Simulation summary

1. Ca3La2Ag3ScF18 (No. 143): PBE0 theoretical band-gap energy 5.89 eV
2. RbKRuF6 (No. 149): HSE06 hybrid DFT theoretical smallest valence-to-conduction band separation at the same k-point 2.52 eV
3. Chevrel phase InMo6Se8: PBEsol+DMFT at 600 K with a fixed double counting, paramagnetic energy gap from paramagnetic DMFT 0.0 eV, effective mass enhancement from dynamical mean-field theory 1.10, DMFT-calculated electronic heat capacity coefficient per f.u. 28.4 mJ/(mol K²), largest instantaneous local magnetic moment along one axis from DMFT 1.73 Bohr magnetons, DMFT long-time local moment along one axis in the paramagnetic state, maximum over sites 0.10 Bohr magnetons; vs observed: band gap = 0 eV (Mo6PbS8 type, a metal, no gap)
4. tetragonal CoSn2(101) on top of rhombohedral MgCN2(01-12): r2SCAN+rVV10 (remark: this method failed a lab check: work of separation) work of separation W_sep 0.36 J m⁻²
5. amorphous TeO2, interstitial Ag, mean over sites: HSE06 hybrid DFT (remark: this method missed its lab check; a learned potential made the glass; only 2 of 6 sites gave a value) +1 → 0 charge transition level above the valence band top, atoms fixed in the relaxed structure of charge state +1 3.82 eV, vertical transition level (+1 → 0), depth below the conduction band minimum 0.10 eV
6. non-crystalline Ga–Te (10 at.% Ga and 90 at.% Te): r2SCAN+rVV10 (remark: a learned potential made the glass) mass density 5.647 g cm⁻³, tensile modulus 20.939 GPa, average atomic coordination 2.563, average bond length 2.799 angstrom, per-atom formation energy 0.017 eV atom⁻¹
7. C2H6N4S (No. 2): HSE06 hybrid DFT theoretical smallest valence-to-conduction band separation at the same k-point 5.64 eV, theoretical band gap including spin-orbit coupling 5.60 eV
8. Cu2MgGeSe4 (No. 121), migration of the Cu vacancy, ion charge: 1, path: the easiest that leads in all three directions: r2SCAN on a learned potential's paths E_m (3D) 1.12 eV
9. KNaTeO3·3H2O (No. 159): r2SCAN meta-GGA ferroelectric switching barrier (upper bound) 470 meV per atom, upper bound on the polar well depth 114 meV per atom, intrinsic coercive field E_c (upper bound) 479 MV/cm, energy of the nonpolar reference structure relative to the polar phase 114 meV per atom
10. Ti5ZnBi3 (P63/mcm): r2SCAN meta-GGA imaginary part of the dielectric constant due to interband transitions at 0.5 eV 62, imaginary part of the dielectric constant due to interband transitions at 0.75 eV 47, imaginary part of the dielectric constant due to interband transitions at 1 eV 37, imaginary part of the dielectric constant due to interband transitions at 1.25 eV 26, imaginary part of the dielectric constant due to interband transitions at 1.5 eV 26, imaginary part of the dielectric constant due to interband transitions at 2 eV 17
11. cesium telluride (Cs2Te) (No. 225): revM11 theoretical band-gap energy 5.46 eV; vs observed: Cs2Te (Pnma): band gap = 3.3 eV
12. rocksalt indium monotelluride, Sn-for-In substitution, 1 in 16: r2SCAN meta-GGA lattice parameter along the a axis 6.238 angstrom, average distance from the dopant site to its 6 nearest neighbors 3.138 angstrom, lattice volume change on a per-atom basis 0.494 %
13. AgGeO(AsO4) (No. 15): r2SCAN meta-GGA (remark: without LO-TO splitting) highest phonon wavenumber at q = 0 (without LO–TO splitting) 896 cm-1
14. α-Ga2O3(0001)–ErBi interface: r2SCAN meta-GGA areal energy density of the interface -3.42 J m⁻²
15. Fe2Co7Pt3 (No. 8): vdW-DF2 theoretical band-gap energy 0.00 eV
16. Ba2Au3Ga5 (Ibam): r2SCAN meta-GGA ρλ along the worst axis 29.2 ×10⁻¹⁶ Ω m²
17. Mn4Ni15Al (No. 123): r2SCAN meta-GGA ΔE_f -0.24 eV atom⁻¹
18. LaPtAgAl5 (No. 44): r2SCAN meta-GGA mean imaginary part of the interband dielectric function from 800 to 2500 nm 27
19. CdBe2Se3 (No. 43), electron trapped by its own lattice distortion: r2SCAN meta-GGA (remark: no self-trapped carrier was found) energy gain of the trapped state over the delocalized state 0.00 eV
20. Na4CdOF4 (No. 139): HSE06 hybrid DFT theoretical smallest valence-to-conduction band separation at the same k-point 3.35 eV, theoretical band gap including spin-orbit coupling 1.55 eV
21. Zr3CoIr2Al3 (No. 189): r2SCAN meta-GGA number of electrons in occupied 4d states per Zr atom 3.0, band center ε_4d − E_F of occupied Zr states -2.69 eV, number of electrons in occupied 3d states per Co atom 8.0, band center ε_3d − E_F of occupied Co states -1.65 eV, number of electrons in occupied 5d states per Ir atom 8.0, band center ε_5d − E_F of occupied Ir states -3.23 eV
22. Bi3ScCr2O12 (No. 15): r2SCAN meta-GGA modulus of rigidity 34.5 GPa, tensile modulus 89.1 GPa, Poisson's ratio (μ) 0.29, ρ 6.49 g cm⁻³, bulk modulus under hydrostatic loading 66.4 GPa, universal anisotropic index 0.54
23. magnesium sulfate (MgSO4) (No. 31): r2SCAN meta-GGA lowest Γ-point phonon frequency excluding acoustic modes (imaginary reported as negative) 167.1 cm-1, direction-averaged lattice contribution to the thermal conductivity at room temperature 6.258 W/(m K), directionally averaged lattice thermal conductivity at room temperature without isotope scattering 6.307 W/(m K)
24. Ca2PdP (No. 11): r2SCAN meta-GGA NN Pd–P separation 2.50 angstrom, NN Ca–Pd separation 2.89 angstrom
25. Pd5InBi2 (I4/mmm): r2SCAN meta-GGA incompressibility 104 GPa
26. Hf4NbZn5 (P4/mmm): r2SCAN meta-GGA principal EFG component V_zz at the Nb site -0.76 ×10²¹ V/m², EFG asymmetry parameter η at the Nb site 0.00, unsigned quadrupole coupling constant (QCC) of Nb 5.87 MHz, highest nuclear quadrupole resonance frequency of niobium 0.978 MHz
27. CaIn2S4 (P4122): r2SCAN shifted to the HSE06 gap theoretical E_onset − E_g 0.08 eV, threshold energy for direct absorption of 10 per micrometer 3.26 eV, α_dir(589 nm) 2.2 per μm, ideal solar cell efficiency for a 0.5 μm thick absorber with direct absorption only 21.5 %
28. Y3AuIn5 (No. 189): DFT (PBEsol) density of electronic states g(E) within roughly 0.2 eV on either side of the Fermi level 0.451 states/eV per atom, VRH shear modulus G 37.28 GPa, VRH Young's modulus 95.50 GPa, C11 109.8 GPa, C12 57.15 GPa, C13 50.56 GPa
29. Mg2RhAl (P4mm): r2SCAN meta-GGA free-carrier plasma energy without interband screening 4.79 eV, lowest of the three principal unscreened plasma energies 4.53 eV, lowest bulk plasmon energy 13.33 eV, quasi-static Q_LSPR (−ε_1/ε_2) at 633 nm 0.16, solar absorptance at zero transmittance 36 %, T_lum (film thickness 10 nm) 22 %
30. HfZr2Au (No. 123): r2SCAN meta-GGA DOS at the Fermi level 0.68 per eV per atom
31. K4GeBr6 (No. 128): r2SCAN+rVV10 effective mass of electrons in the (001) plane 4.4 m₀, conduction-band effective mass along c 2.2 m₀
32. ordered Mg0.5Zn0.5O (No. 166), at 300 K: r2SCAN meta-GGA frequency at 50% cumulative lattice thermal conductivity 113 cm-1, frequency at 90% cumulative lattice thermal conductivity 370 cm-1